Calculated properties

formula	space group	functional	valence-band spin splitting [meV]	CB spin splitting [meV]	conduction-band spin-splitting coefficient α [eV Å]
calcium pyrotantalate	Cmc2_1	r2SCAN+SOC	1	0.00	0.05